Simulation summary

compound  space group  functional  remark  result
TaVC2  No. 166  r²SCAN  metallic, and in good metals electrons carry most of the heat  PBEsol Wiedemann-Franz electronic thermal conductivity κel at 300 K 24 W m⁻¹ K⁻¹; Pugh's ratio B/G 1.30; speed of sound (longitudinal) 7.49 km/s; transverse speed of sound 4.61 km/s; mean acoustic wave velocity 5.09 km/s; θD 700 K; glass limit of κ_lat 2.0 W m⁻¹ K⁻¹
MnCo2Sn3  Cmmm  r²SCAN  metallic, and in good metals electrons carry most of the heat  PBEsol Wiedemann-Franz electronic thermal conductivity κel at 300 K 15 W m⁻¹ K⁻¹; Pugh's ratio B/G 1.65; speed of sound (longitudinal) 4.66 km/s; transverse speed of sound 2.70 km/s; mean acoustic wave velocity 3.00 km/s; θD 341 K; glass limit of κ_lat 0.82 W m⁻¹ K⁻¹
HfCu4Au  F-43m  r²SCAN  metallic, and in good metals electrons carry most of the heat  Wiedemann–Franz electronic thermal conductivity at 300 K 27 W m⁻¹ K⁻¹; Pugh's ratio B/G 2.22; speed of sound (longitudinal) 4.66 km/s; transverse speed of sound 2.47 km/s; mean acoustic wave velocity 2.76 km/s; θD 344 K; glass limit of κ_lat 0.94 W m⁻¹ K⁻¹
Heusler Co2NbAl  -  r²SCAN  metallic, and in good metals electrons carry most of the heat  PBEsol Wiedemann-Franz electronic thermal conductivity κel at 300 K 23 W m⁻¹ K⁻¹; Pugh's ratio B/G 1.81; speed of sound (longitudinal) 6.80 km/s; transverse speed of sound 3.83 km/s; mean acoustic wave velocity 4.27 km/s; θD 539 K; glass limit of κ_lat 1.5 W m⁻¹ K⁻¹